Simulation summary

| compound | space group | method | result | measured |
|---|---|---|---|---|
| rhombohedral La-Rh-Sn compound La$_2$Rh$_3$Sn | R$\bar{3}$m | DFT (r2SCAN) | convex hull distance ΔE$_{hull}$ 18 meV/atom; atomisation energy per atom 5.39 eV/atom; total density of states (TDOS) at E$_F$ 0.50 per eV per atom; unenhanced Sommerfeld coefficient γ 7.08 mJ/(mol K²); crystallographic density D$_x$ 9.53 g cm⁻³; formation energy per atom including spin-orbit coupling -0.814 eV/atom | - |
| monoclinic Ag$_3$BiBr$_2$Cl$_6$ | C2/m | r2SCAN+rVV10 | convex hull distance ΔE$_{hull}$ 38 meV/atom; atomisation energy per atom 2.63 eV/atom; total density of states (TDOS) at E$_F$ 0.32 per eV per atom; unenhanced Sommerfeld coefficient γ 9.0 mJ/(mol K²); crystallographic density D$_x$ 4.90 g cm⁻³; formation energy per atom including spin-orbit coupling -0.683 eV/atom | - |
| La2ZnSn2 | C2/m | DFT (r2SCAN) | convex hull distance ΔE$_{hull}$ 55 meV/atom; atomisation energy per atom 3.95 eV/atom; total density of states (TDOS) at E$_F$ 0.19 per eV per atom; unenhanced Sommerfeld coefficient γ 2.25 mJ/(mol K²); crystallographic density D$_x$ 6.75 g cm⁻³; formation energy per atom including spin-orbit coupling -0.777 eV/atom | - |
| hexagonal Nb-Mn-Ir compound Nb$_2$Mn$_3$Ir | P6$_3$/mmc | DFT (r2SCAN) | convex hull distance ΔE$_{hull}$ 5 meV/atom; atomisation energy per atom 5.24 eV/atom; total density of states (TDOS) at E$_F$ 0.64 per eV per atom; unenhanced Sommerfeld coefficient γ 9.06 mJ/(mol K²); crystallographic density D$_x$ 10.1 g cm⁻³; formation energy per atom including spin-orbit coupling -0.298 eV/atom | - |
| Y4Zr | I4/m | DFT (r2SCAN) | convex hull distance ΔE$_{hull}$ 136 meV/atom; atomisation energy per atom 4.30 eV/atom; total density of states (TDOS) at E$_F$ 1.03 per eV per atom; unenhanced Sommerfeld coefficient γ 12.15 mJ/(mol K²); crystallographic density D$_x$ 4.83 g cm⁻³ | - |
| tetragonal lithium thorium aluminum silicide (LiThAlSi$_2$) | I$\bar{4}$m2 | DFT (r2SCAN) | convex hull distance ΔE$_{hull}$ 0.0 meV/atom; atomisation energy per atom 4.59 eV/atom; total density of states (TDOS) at E$_F$ 0.32 per eV per atom; unenhanced Sommerfeld coefficient γ 3.70 mJ/(mol K²); crystallographic density D$_x$ 5.79 g cm⁻³; formation energy per atom including spin-orbit coupling -0.497 eV/atom | - |
| tetragonal cerium magnesium silicide (CeMg$_2$Si$_2$) | P4/mmm | DFT (r2SCAN) | convex hull distance ΔE$_{hull}$ 0.0 meV/atom; atomisation energy per atom 3.83 eV/atom; total density of states (TDOS) at E$_F$ 0.51 per eV per atom; unenhanced Sommerfeld coefficient γ 6.05 mJ/(mol K²); crystallographic density D$_x$ 3.89 g cm⁻³ | - |
| Rb10Au4Se | R-3m | DFT (r2SCAN) | convex hull distance ΔE$_{hull}$ 45 meV/atom; atomisation energy per atom 1.97 eV/atom; total density of states (TDOS) at E$_F$ 0.60 per eV per atom; unenhanced Sommerfeld coefficient γ 21.1 mJ/(mol K²); crystallographic density D$_x$ 4.07 g cm⁻³; formation energy per atom including spin-orbit coupling -0.365 eV/atom | - |
| tetragonal Y-Ni-In compound YNi$_4$In$_8$ | I4/mmm | DFT (r2SCAN) | convex hull distance ΔE$_{hull}$ 106 meV/atom; atomisation energy per atom 3.44 eV/atom; total density of states (TDOS) at E$_F$ 0.38 per eV per atom; unenhanced Sommerfeld coefficient γ 11.6 mJ/(mol K²); crystallographic density D$_x$ 8.57 g cm⁻³ | - |
| rhombohedral ytterbium zirconium arsenide (YbZrAs$_2$) | R$\bar{3}$m | DFT (r2SCAN) | convex hull distance ΔE$_{hull}$ 0.0 meV/atom; atomisation energy per atom 4.87 eV/atom; total density of states (TDOS) at E$_F$ 0.38 per eV per atom; unenhanced Sommerfeld coefficient γ 3.60 mJ/(mol K²); crystallographic density D$_x$ 7.79 g cm⁻³; formation energy per atom including spin-orbit coupling -1.520 eV/atom | - |
| hexagonal Sc-Zn-In compound ScZnIn | P6$_3$mc | DFT (r2SCAN) | convex hull distance ΔE$_{hull}$ 0.0 meV/atom; atomisation energy per atom 3.11 eV/atom; total density of states (TDOS) at E$_F$ 0.18 per eV per atom; unenhanced Sommerfeld coefficient γ 1.29 mJ/(mol K²); crystallographic density D$_x$ 6.21 g cm⁻³ | - |
| orthorhombic thulium ytterbium selenide (Tm$_2$YbSe$_4$) | Pnma | r2SCAN+rVV10 | convex hull distance ΔE$_{hull}$ 0.0 meV/atom; total density of states (TDOS) at E$_F$ 0.34 per eV per atom; unenhanced Sommerfeld coefficient γ 5.67 mJ/(mol K²); crystallographic density D$_x$ 7.80 g cm⁻³ | - |
| monoclinic magnesium zirconium phosphide (MgZr$_5$P$_6$) | C2/m | DFT (r2SCAN) | convex hull distance ΔE$_{hull}$ 29 meV/atom; atomisation energy per atom 5.60 eV/atom; total density of states (TDOS) at E$_F$ 0.34 per eV per atom; unenhanced Sommerfeld coefficient γ 9.6 mJ/(mol K²); crystallographic density D$_x$ 4.96 g cm⁻³ | - |
| Ti4Fe5Zn | P4/mmm | DFT (r2SCAN) | convex hull distance ΔE$_{hull}$ 98 meV/atom; atomisation energy per atom 4.49 eV/atom; total density of states (TDOS) at E$_F$ 0.51 per eV per atom; unenhanced Sommerfeld coefficient γ 12.1 mJ/(mol K²); crystallographic density D$_x$ 6.61 g cm⁻³ | - |
| tetragonal Ni-In-Ga compound Ni$_9$In$_2$Ga | P4/mmm | DFT (r2SCAN) | convex hull distance ΔE$_{hull}$ 51 meV/atom; atomisation energy per atom 4.24 eV/atom; total density of states (TDOS) at E$_F$ 0.63 per eV per atom; unenhanced Sommerfeld coefficient γ 17.9 mJ/(mol K²); crystallographic density D$_x$ 9.44 g cm⁻³ | - |
| Mg5RhAu2In2 | P4/mbm | DFT (r2SCAN) | convex hull distance ΔE$_{hull}$ 94 meV/atom; atomisation energy per atom 2.94 eV/atom; total density of states (TDOS) at E$_F$ 0.35 per eV per atom; unenhanced Sommerfeld coefficient γ 8.2 mJ/(mol K²); crystallographic density D$_x$ 7.06 g cm⁻³; formation energy per atom including spin-orbit coupling -0.386 eV/atom | - |
| hexagonal Ho-Ga compound HoGa$_3$ | P6$_3$/mmc | DFT (r2SCAN) | convex hull distance ΔE$_{hull}$ 13 meV/atom; total density of states (TDOS) at E$_F$ 0.34 per eV per atom; unenhanced Sommerfeld coefficient γ 3.24 mJ/(mol K²); crystallographic density D$_x$ 8.31 g cm⁻³ | HoGa3 (δ, β-PuAl3 type, P63/mmc): density = 8.26 g/cm³ (X-ray diffraction) |
| monoclinic barium indium oxide (Ba$_5$In$_2$O$_2$) | C2/m | r2SCAN+rVV10 | convex hull distance ΔE$_{hull}$ 61 meV/atom; atomisation energy per atom 3.96 eV/atom; total density of states (TDOS) at E$_F$ 0.42 per eV per atom; unenhanced Sommerfeld coefficient γ 9.00 mJ/(mol K²); crystallographic density D$_x$ 5.13 g cm⁻³ | - |
| orthorhombic Er-Ni-In compound Er$_2$Ni$_2$In | Cmmm | DFT (r2SCAN) | convex hull distance ΔE$_{hull}$ 0.0 meV/atom; total density of states (TDOS) at E$_F$ 0.49 per eV per atom; unenhanced Sommerfeld coefficient γ 5.80 mJ/(mol K²); crystallographic density D$_x$ 9.62 g cm⁻³ | - |
| cubic Pt-In-Bi compound PtInBi | F$\bar{4}$3m | DFT (r2SCAN) | convex hull distance ΔE$_{hull}$ 84 meV/atom; atomisation energy per atom 3.81 eV/atom; total density of states (TDOS) at E$_F$ 0.34 per eV per atom; unenhanced Sommerfeld coefficient γ 2.43 mJ/(mol K²); crystallographic density D$_x$ 11.88 g cm⁻³; formation energy per atom including spin-orbit coupling -0.304 eV/atom | - |
| Sc4Ag3 | I4/mmm | DFT (r2SCAN) | convex hull distance ΔE$_{hull}$ 47 meV/atom; atomisation energy per atom 3.72 eV/atom; total density of states (TDOS) at E$_F$ 0.58 per eV per atom; unenhanced Sommerfeld coefficient γ 9.59 mJ/(mol K²); crystallographic density D$_x$ 5.74 g cm⁻³ | - |
| Cr3Mn | Immm | DFT (r2SCAN) | convex hull distance ΔE$_{hull}$ 41 meV/atom; atomisation energy per atom 3.38 eV/atom; total density of states (TDOS) at E$_F$ 0.62 per eV per atom; unenhanced Sommerfeld coefficient γ 5.88 mJ/(mol K²); crystallographic density D$_x$ 6.43 g cm⁻³ | - |
| CsCu4S3 | P4/mmm | DFT (r2SCAN) | convex hull distance ΔE$_{hull}$ 14 meV/atom; atomisation energy per atom 3.67 eV/atom; total density of states (TDOS) at E$_F$ 0.49 per eV per atom; unenhanced Sommerfeld coefficient γ 9.28 mJ/(mol K²); crystallographic density D$_x$ 5.31 g cm⁻³ | - |
| rhombohedral Y$_8$PtP$_3$Te$_4$ | R$\bar{3}$m | r2SCAN+rVV10 | convex hull distance ΔE$_{hull}$ 53 meV/atom; atomisation energy per atom 5.54 eV/atom; total density of states (TDOS) at E$_F$ 0.47 per eV per atom; unenhanced Sommerfeld coefficient γ 17.6 mJ/(mol K²); crystallographic density D$_x$ 6.01 g cm⁻³; formation energy per atom including spin-orbit coupling -1.690 eV/atom | - |